* Cs2OsBr5Cl (space group I4mm): r2SCAN+rVV10 unit-cell volume 585.4 Å³, number of atoms in the cell 18, volume per atom 32.52 Å³
* orthorhombic In<sub>2</sub>Ga<sub>3</sub>As<sub>5</sub> (space group Imm2, #44): PET-OMat-S+D3(BJ) (machine-learned potential) cell volume 501.7 Å³, number of formula units Z 2, volume per atom 25.09 Å³
* tetragonal GeNb<sub>2</sub>SiSb<sub>2</sub> (space group P-4m2, #115): r²SCAN volume of the conventional unit cell 112.1 Å³, number of formula units Z 1
* tetragonal HfThCl<sub>8</sub> (space group I-4m2, #119): r²SCAN volume of the unit cell 505.2 Å³, number of formula units Z 2